{"formula": "SrAl₂Ga₂S₇", "sg": "P1̄, no. 2", "xc": "DFT-HSE06", "avg. distance from Al to its 4 NNs [Å]": 2.256}